| formula | symmetry | theory | cell volume (4 atoms) [Å³] | volume per atom [Å³] |
|---|---|---|---|---|
| CNZr2 | #123 | PET-OMAD-S (machine-learned potential) | 48.92 | 12.23 |